Computed values

Within r2SCAN with HSE06 band edges, a C interstitial in Al2CS [#122] (remark: further charges may be stable) is found to have a transition level above valence band (+2/+1) of 1.34 eV and a transition level below conduction band (+2/+1) of 1.19 eV.
Within r2SCAN, an O interstitial in amorphous O66.67Zr16.67Si16.67 (mean over sites) (remark: the same calculation in HSE06 failed its lab check; a learned potential made the glass) is found to have a transition level above valence band (+1/0) of 0.50 eV, a transition level above valence band (0/-1) of 1.68 eV, a transition level above valence band (-1/-2) of 0.81 eV and a transition level above valence band (0/-2) of 1.24 eV.
Be on the B site in hexagonal boron nitride was studied in r2SCAN, where its transition level above valence band (0/-1) equals 0.45 eV. Measurements on BN (cubic, F-43m) find a defect level above the valence band of 0.23 eV (for Be, acceptor, activation energy).
Zr on Si's site next to interstitial Na in α-quartz SiO2 [P3221] was studied in r2SCAN (remark: the host may rearrange around Zr_Si–Na_i(-1)), where its transition level above valence band (+1/-1) equals 5.44 eV.
Within r2SCAN+rVV10 with HSE06 band edges, Bi vacancy in La3Au3Bi4 [I-43d] is found to have a transition level above valence band (+1/0) of 0.48 eV, a transition level below conduction band (+1/0) of 0.29 eV, a transition level above valence band (0/-1) of 0.56 eV and a transition level below conduction band (0/-1) of 0.21 eV.
A Be monovacancy in MgBeSe2 [#122] was studied in HSE06, where its transition level above valence band (-1/-2) equals 1.42 eV and its transition level below conduction band (-1/-2) equals 2.23 eV.
Interstitial Mg in Mg2B2O5 [P-1] was studied in HSE06 (remark: further charges may be stable), where its transition level above valence band (+2/0) equals 5.00 eV and its transition level below conduction band (+2/0) equals 2.17 eV.
Within HSE06, Ca on the In site in cubic indium(III) oxide is found to have a transition level above valence band (0/-1) of 0.61 eV and a transition level below conduction band (0/-1) of 1.99 eV.